Calculated properties

At the r2SCAN meta-GGA level, WNa2Te4O12 in C2/c, #15 (at 300 K) shows a lattice thermal conductivity of 1.2 W/mK, an isotope-pure lattice thermal conductivity (LTC) of 1.2 W/mK, a κL at 100 nm grain size of 1.1 W/mK, a phonon thermal diffusivity of 0.54 mm²/s, an isochoric heat capacity per unit volume of 2.27 MJ/(m³ K) and a Cv-weighted anharmonic phonon linewidth as % of frequency of 4.0.

At the r²SCAN+rVV10 level, EuBr2 in P4/n, #85 (at 300 K) shows a lattice thermal conductivity along the a axis of 0.57 W/mK, a lattice thermal conductivity along the b axis of 0.57 W/mK and a c-axis phonon thermal conductivity kph of 0.50 W/mK.

According to r2SCAN meta-GGA, ZnCO3 in Pnma, #62 (at 600 K) has a lattice thermal conductivity of 1.9 W/mK, an isotope-pure lattice thermal conductivity (LTC) of 1.9 W/mK, a κL at 100 nm grain size of 1.7 W/mK, a phonon thermal diffusivity of 0.53 mm²/s, an isochoric heat capacity per unit volume of 3.56 MJ/(m³ K) and a Cv-weighted anharmonic phonon linewidth as % of frequency of 7.3.

According to r²SCAN+U, Ni2Li3SbO6 in C2/m, #12 (at 300 K) has a lattice thermal conductivity of 4.8 W/mK, an isotope-pure lattice thermal conductivity (LTC) of 4.8 W/mK, a κL at 100 nm grain size of 3.5 W/mK, a phonon thermal diffusivity of 1.4 mm²/s, an isochoric heat capacity per unit volume of 3.42 MJ/(m³ K) and a Cv-weighted anharmonic phonon linewidth as % of frequency of 4.8.